First-principles data

Formula	Space group	Case	Theory	Remark	Result
Pb4Sn2Ta2O13	Cm	temperature: 300	Boltzmann equation in PET-MAD, on a structure that the potential relaxed and DFT didn't	-	mean lattice thermal conductivity κ_L at 300 K (BTE, machine learning potential) 1.35 W m-1 K-1; highest principal lattice thermal conductivity at 300 K from the Peierls–Boltzmann equation with a machine-learned force field 1.59 W m-1 K-1; lowest directional lattice thermal conductivity at 300 K from the Boltzmann transport equation with a machine-learning interatomic potential 1.23 W m-1 K-1; κ_L,max/κ_L,min at 300 K (MLIP, BTE) 1.30; MLIP-BTE average κ_lat at 300 K with no isotope scattering 1.35 W m-1 K-1; mean frequency-normalised phonon linewidth at 300 K from MLIP-based Boltzmann transport 4.30 %
zircon-type ZrSiO4	-	La atom occupying a Zr lattice site next to a N atom occupying an O lattice site	r²SCAN	-	metastable (2+/+) CTL above the VBM 0.23 eV
DyTiO3Cl	C2/m	electrons	r2SCAN with spin–orbit coupling	The electrons are so heavy that they may hop rather than move in bands, which the calculation assumes	highest power factor normalised by the relaxation time at 300 K 8.7 ×10¹⁰ W/(m K² s); highest power factor normalised by the relaxation time at 600 K 13 ×10¹⁰ W/(m K² s); highest power factor normalised by the relaxation time at 900 K 15 ×10¹⁰ W/(m K² s)
CaP2N4	Cc	at 600 K	r²SCAN	-	frequency below which phonons contribute 50% of κ_L in 100 nm grains 137 cm⁻¹; frequency below which phonons contribute 90% of κ_L in 100 nm grains 695 cm⁻¹
Na2Y(CO3)F3	Pbca	-	HSE06	-	calculated band gap 7.37 eV
film of I4/mmm Ca4Bi2O(001) on P4_2/ncm AuBr(001)	-	-	r2SCAN+rVV10	-	work of separation 0.305 J/m^2; minimum interfacial distance 3.11 Å; dipole potential step across the interface -0.247 eV
ε-InSe	P-6m2	+1% uniaxial strain along [11-20]	rVV10	-	lowest ω_opt(Γ) (< 0 if imaginary) 18.88 cm⁻¹
RuSbAs	Pmn2_1	at 600 K	r²SCAN	-	heat-carrier mean free path (median) 26 nm; v_median of heat-carrying phonons 2.5 km/s; median lifetime of heat-carrying phonons 11 ps
LaP5	P2_1/m	-	r²SCAN	-	bulk modulus B_0 49 GPa
C6H16Cl6N4O4Re	P-1	-	r2SCAN+rVV10	-	2p-projected electron count per C site in the occupied bands 2.5; centroid of the occupied C 2p PDOS (E_VBM = 0) -6.03 eV; 2p-projected electron count per O site in the occupied bands 5.0; centroid of the occupied O 2p PDOS (E_VBM = 0) -5.11 eV; 3p-projected electron count per Cl site in the occupied bands 5.5; centroid of the occupied Cl 3p PDOS (E_VBM = 0) -2.64 eV
K3TaS4	Pnma	-	r2SCAN and r2SCAN+rVV10	-	ε_s 7.8
HoSnGe	Cmcm	-	r²SCAN	-	reflectivity (450 nm) 48 %; reflectivity (550 nm) 49 %; reflectivity (633 nm) 56 %; reflectivity (650 nm) 55 %
La3YO6	R-3	at 300 K	r²SCAN	-	phononic part of the thermal conductivity for heat flow along the crystallographic a axis 7.6 W m-1 K-1; κ_L,b 7.6 W m-1 K-1; c-axis lattice thermal conductivity 6.6 W m-1 K-1
Sn2TeSe	R-3m	-	r2SCAN+rVV10	-	PDOS(E_F) of tin 5s orbitals per eV per atom of Sn 0.001; PDOS(E_F) of tin 5p orbitals per eV per atom of Sn 0.007; PDOS(E_F) of tellurium 5s orbitals per eV per atom of Te 0.002; PDOS(E_F) of tellurium 5p orbitals per eV per atom of Te 0.002; PDOS(E_F) of selenium 4p orbitals per eV per atom of Se 0.002
amorphous Sn0.46In0.32Zn0.22Ox	-	-	r2SCAN with HSE06's shift	a learned potential made the glass	refractive index (633 nm) 2.110
Li2SrNpCl8	P2/m	-	r2SCAN+rVV10	-	m_h* normal to the bc plane 6.3 m₀; hole effective mass along c 15 m₀; hole effective mass along the b axis 30 m₀